According to DFT-r2SCAN, orthorhombic AlPt2Sr2 (space group Immm, no. 71) has a nearest neighbours (Pt–Al) of 2.55 Å and a nearest neighbours (Sr–Pt) of 3.19 Å.

At the DD-r2SCANH level, monoclinic MgHg2CdS4 (space group Cm, no. 8) shows a calculated band gap of 1.91 eV.

At the phonons alone in r2SCAN, at 300 K level, rhombohedral Al6Zn8Cu3Y2 (space group R-3m, no. 166) shows a mean free path of electrons at 300 K in r2SCAN of 17.2 nm.

According to DFT-HSE06, an O substitutional on N adjacent to an O substitutional on N in aluminum nitride has a metastable transition level above valence band (-1/-2) of 5.43 eV and a metastable transition level below conduction band (-1/-2) of 0.16 eV.

According to DFT-r2SCAN, a dilute Se solute in Mo2N (space group I41/amd) (remark: it replaces Mo; with a chemical potential of 0.0 eV for the replaced atom) has a heat of solution from its element of 1.47 eV.

According to DFT-r2SCAN, rhombohedral CuPd8La3 (space group R3m, no. 160) has a unscreened plasma energy of free electrons of 1.99 eV, a least unscreened plasma energy over polarisations of 1.71 eV, a lowest plasmon of 9.81 eV, a sunlight absorbed by an opaque piece of 45 %, a daylight through a 10 nm film of 23 % and a width of hyperbolic range of 0.00 eV.

According to DFT-r2SCAN, tetragonal V4Ag2SrO12 (space group P4/nbm, no. 125) has a vibrational free energy (50 K) of 68 meV/atom, a vibrational free energy (100 K) of 65 meV/atom, a vibrational free energy (200 K) of 52 meV/atom, a vibrational free energy (298 K) of 32 meV/atom, a vibrational free energy (600 K) of -66 meV/atom and a vibrational free energy (1000 K) of -250 meV/atom.

At the DFT-r2SCAN level, hexagonal PtNi6Fe (space group P-6m2, no. 187) shows a states at Fermi level with spin-orbit coupling of 1.21 per eV per atom and a cohesive energy with spin-orbit coupling of 4.70 eV/atom.